| Formula | Symmetry | Theory | Remark | Result |
|---|---|---|---|---|
| cubic TiV3N4 | Pm-3m | r²SCAN | - | magnetic moment 0.00 μB per formula unit |
| NdTe2 | I4/mmm | GGA-PBE | 4f moments left out | total magnetic moment per formula unit 0.00 μB |
| Y2Sc2CSb2 | I4/mmm | r²SCAN | - | M_tot per f.u. 1.23 μ_B |
| monoclinic RbCoMnO4 | P2_1/m | r²SCAN+U | - | total spin moment 0.00 μB/formula unit |